{"compound": "Mn2VO7P(010) surface", "space_group": "Cm", "system": "top layer Mn, then O, from the bulk band edges", "method": "r2SCAN+U", "surface ionization energy [eV]": 5.57}
{"compound": "SrAl2SiO3N2", "space_group": "P212121", "system": "(010) surface, ending in N (out of AlN) over Al (out of AlN), Sr, O, AlON, SiO, SiO, AlON, O, Sr, AlN, AlN and Sr, from the bulk band edges", "method": "r²SCAN", "surface ionization energy [eV]": 5.81}
{"compound": "ZnNiP4O12", "space_group": "C2/c", "system": "(001) surface, ending in O over O and O, from the bulk band edges", "method": "r2SCAN+U", "surface ionization energy [eV]": 9.37}
{"compound": "Nd2O2(O2)", "space_group": "C2/m", "system": "(11-1) surface", "method": "r²SCAN", "remark": "4f levels left out", "surface ionization energy [eV]": 5.29}
{"compound": "ZnHg2TeS2(100) surface", "space_group": "Cmc2_1", "method": "r2SCAN+rVV10", "surface ionization energy [eV]": 5.57}
{"compound": "Gd4GeO8", "space_group": "Pnma", "system": "(100) surface, ending in 2 O over Gd and Ge, from the bulk band edges", "method": "r²SCAN", "surface ionization energy [eV]": 5.71}
{"compound": "SnPb2S3(100) surface", "space_group": "Pmmn", "system": "film 12.4 angstroms in thickness", "method": "GGA-PBEsol", "surface ionization energy [eV]": 4.32}
{"compound": "ordered Sr0.8Ca0.2Te(110) surface", "space_group": "I4/mmm", "system": "film 9.8 angstroms in thickness", "method": "r2SCAN+D4", "surface ionization energy [eV]": 4.72}
{"compound": "IrK2F6(10-10) surface", "space_group": "P-3m1", "system": "top layer KF, then 2 F, from the bulk band edges", "method": "HSE", "surface ionization energy [eV]": 6.26}
{"compound": "HfMgO3(11-20) surface", "space_group": "R3c", "system": "top layer O, then 2 O, from the bulk band edges", "method": "r²SCAN", "surface ionization energy [eV]": 7.65}
{"compound": "tetragonal PbO(001) surface", "system": "top layer Pb, then 2 O, from the bulk band edges", "method": "HSE", "surface ionization energy [eV]": 4.46}
{"compound": "CrBa3O5(101) surface", "space_group": "I4/mcm", "system": "top layer a half-occupied layer of O, then O and Ba, from the bulk band edges", "method": "r2SCAN+U", "surface ionization energy [eV]": 3.59}
{"compound": "YSc3(BO3)4", "space_group": "P-1", "system": "(010) surface, ending in 2 O over YScB2O2, from the bulk band edges", "method": "HSE", "surface ionization energy [eV]": 8.02}
{"compound": "PN2H", "space_group": "P212121", "system": "(001) surface, ending in N over H, from the bulk band edges", "method": "r²SCAN", "surface ionization energy [eV]": 7.65}
{"compound": "SnPb3Te4(210) surface", "space_group": "Pm-3m", "system": "top layer Pb2Te2, then PbSnTe2, from the bulk band edges", "method": "r2SCAN+rVV10", "surface ionization energy [eV]": 3.92}
{"compound": "ZnBiRbTe3(010) surface", "space_group": "Cmcm", "method": "r2SCAN+rVV10", "surface ionization energy [eV]": 3.55}